[r²SCAN+rVV10] CsAgICl in Cmc21: magnetic moment per formula unit = 0.00 μB
[DFT (r2SCAN)] tetragonal Ag₂CuAsS₄ in No. 121: magnetic moment per formula unit = 0.00 μB
[DFT (r2SCAN)] hexagonal W₃Ni₃SiP₂ in No. 189: total spin moment = 0.00 μB/formula unit
[r²SCAN+rVV10] tetragonal LaHg₂Bi in No. 123: net moment per formula unit = 0.00 μB
[DFT-PBE] monoclinic VMoNbO₆ in No. 8 (remark: another spin order may be lower): magnetic moment = 4.00 μB per formula unit
[DFT-PBE] monoclinic CoIrNi₂CuAl₅ in No. 6: total magnetic moment = 0.26 μB per formula unit
[DFT (r2SCAN)] hexagonal Cr₈Ga₄CN₃ in No. 194: magnetic moment = 0.35 μB per formula unit
[r²SCAN+rVV10] orthorhombic BiHgO₂Cl in No. 62: net moment per formula unit = 0.00 μB
[DFT (r2SCAN)] rhombohedral Sr₉Ag₃Ir₈O₃₆ in No. 146: total magnetic moment = 3.00 μB per formula unit
[r²SCAN+rVV10] CsVW2S6 in P-62m: net moment = 0.00 μB per formula unit
[r²SCAN+rVV10] tetragonal KInTe₂ in No. 122: net moment = 0.00 μB per formula unit
[DFT (r2SCAN)] α-sodium ferrite: net magnetic moment = 0.00 μB per formula unit
[DFT (r2SCAN)] orthorhombic rubidium zirconate in No. 36: total spin moment per formula unit = 0.00 μB
[DFT (r2SCAN)] orthorhombic BaY₂NiO₅ in No. 71 (remark: not the ground state): total spin moment per formula unit = 2.00 μB
[r²SCAN+U] monoclinic FePdTeO₆ in No. 5: total magnetic moment = 0.00 μB/formula unit
[DFT (r2SCAN)] triclinic Fe₆CN₃ in No. 1: magnetic moment per formula unit = 0.35 μB